Computed values

According to PBEsol+DMFT at 600 K, KSrNbVO6 (Fddd) (double counting: following, bands: pbesol, kelvin: 600) has a magnetic ions' share of the states at the poorer edge of the gap by DMFT, taken as 0 if there is no gap or a wide band sets it of 0.00 %.
At the PBEsol+DMFT at 600 K with a fixed double counting level, dicobalt nitride (P-4m2) (double counting: fixed, bands: pbesol, kelvin: 600) shows a magnetic ions' share of the states at the poorer edge of the gap by DMFT, taken as 0 if there is no gap or a wide band sets it of 0.00 %.
According to PBEsol+DMFT at 600 K with a fixed double counting, intermetallic Fe3Ni2Cu3 (P2/m) has a magnetic ions' share of the states at the poorer edge of the gap by DMFT, taken as 0 if there is no gap or a wide band sets it of 0.00 % and a mean lasting moment of the Fe atoms by DMFT of 2.01 μB.
At the r²SCAN+DMFT at 600 K level, manganese iridium oxide (MnIrO4) (I41md) (double counting: following, kelvin: 600) shows a magnetic ions' share of the states at the poorer edge of the gap by DMFT, taken as 0 if there is no gap or a wide band sets it of 0.00 %.